Simulation summary

monoclinic Ag2HgGeTe2Se2 [C2] | G0W0@r2SCAN | p-type Fermi surface complexity factor Nv*K* from G0W0 1.1 | minimum directional hole effective mass (G₀W₀) 0.23 m_e | G0W0 hole effective mass along the heaviest direction 0.99 m_e | assured Fermi surface complexity factor for holes from G0W0 1.1 | assured m*_DOS,h (G₀W₀) 0.43 m_e